| Crystal | Space group | Case | Theory | Remark | Result |
|---|---|---|---|---|---|
| Ag1 Cu2 Sc4 Zn1 | #166 | neutral zinc antisite on the silver site, calculated in a cell of 32 atoms | vdW-DF3-opt1 | - | density of states within about 0.4 eV of the Fermi level 0.908 states/eV per atom |
| S8 Sn3 V1 | #166 | neutral tin antisite on the sulfur site (next to 2 Sn and 1 V), calculated in a cell of 24 atoms | GGA-PBEsol | - | density of states within about 0.4 eV of the Fermi level 0.346 states/eV per atom; spin polarisation near the Fermi level 35.06 %; net spin moment of the cell 3.285 μB; largest spin moment on one atom 1.291 μB |
| Cu7 Rh1 | #225 | - | DFT-LDA | - | density of states within about 0.4 eV of the Fermi level 0.506 states/eV per atom |
| Cr1 O4 Sn1 | #119 | - | HSE | - | density of states within about 0.4 eV of the Fermi level 0.038 states/eV per atom; spin polarisation near the Fermi level 99.90 %; largest spin moment on one atom 1.943 μB |
| Ba2 Ir2 O9 Sr2 | #164 | - | r²SCAN | - | density of states within about 0.4 eV of the Fermi level 0.290 states/eV per atom; spin polarisation near the Fermi level -84.85 %; largest spin moment on one atom 1.143 μB |
| L21 TiPd2Sn | - | silver incorporated on the palladium sublattice, 1 out of 16 | r2SCAN+rVV10 | - | density of states within about 0.4 eV of the Fermi level 0.572 states/eV per atom |
| Sr2GaTe4 | P21/m | - | GGA-PBEsol | - | density of states within about 0.4 eV of the Fermi level 0.097 states/eV per atom |
| Ce1 Ni2 P2 | #139 | neutral nickel antisite on the phosphorus site, calculated in a cell of 25 atoms | HSEsol | doubtful: the average over energy may be far from the value at the Fermi level itself, and can even change the other way | density of states within about 0.4 eV of the Fermi level 0.403 states/eV per atom |
| As1 C2 Ti3 | #194 | - | r²SCAN | - | density of states within about 0.4 eV of the Fermi level 0.418 states/eV per atom |
| La2Au4GaSi3 | P-4m2 | neutral La vacancy, 30-atom cell | HISS | - | density of states within about 0.4 eV of the Fermi level 0.319 states/eV per atom |
| Co1 Ir1 Mn2 Rh2 Si2 | #115 | - | r2SCAN+rVV10 | - | density of states within about 0.4 eV of the Fermi level 0.234 states/eV per atom; spin polarisation near the Fermi level 90.58 %; largest spin moment on one atom 3.717 μB |
| Sr2Al7Si | P-4m2 | - | rMS-RPBEl | - | density of states within about 0.4 eV of the Fermi level 0.278 states/eV per atom |
| Ti3Fe | Cmcm | neutral Ti vacancy (14-fold site), 24-atom cell | r2SCAN+rVV10 | - | density of states within about 0.4 eV of the Fermi level 1.172 states/eV per atom |
| Cr1 O4 Sc1 | #63 | - | DFT-LDA | - | density of states within about 0.4 eV of the Fermi level 0.421 states/eV per atom; spin polarisation near the Fermi level 86.26 %; largest spin moment on one atom 0.851 μB |
| Al1 Au3 Ca2 Zn4 | #115 | - | HSE | - | density of states within about 0.4 eV of the Fermi level 0.342 states/eV per atom |
| Al | #139 | beryllium substitutional, 1 out of 36 | AM05 | - | density of states within about 0.4 eV of the Fermi level 0.364 states/eV per atom |